Computed values

## Ba2TeS (space group P4/mmm)
r2SCAN+SOC results
valence spin splitting: 0.00 meV
valence spin splitting coefficient α: 0.00 eV Å
conduction spin splitting: 0.00 meV
conduction spin splitting coefficient α: 0.00 eV Å

## Y2CuInSe4 (space group Cmcm, No. 63)
r2SCAN+SOC results
valence spin splitting: 0.00 meV
valence spin splitting coefficient α: 0.00 eV Å
conduction spin splitting: 0.00 meV
conduction spin splitting coefficient α: 0.00 eV Å